Computed values

We ran HSE06 on tetragonal AgZn2InTe4 (I-4) and found that its heat of formation is -0.51 eV/atom.